Simulation summary

1. amorphous Cu43B30Ni16Zr11: r²SCAN (remark: a learned potential made the glass; this method failed its lab check) κ_e + κ_ph at 300 K 5.03 W/m-K, κ_e at 300 K 4.34 W/m-K, lattice thermal conductivity κ_L at 300 K 0.68 W/m-K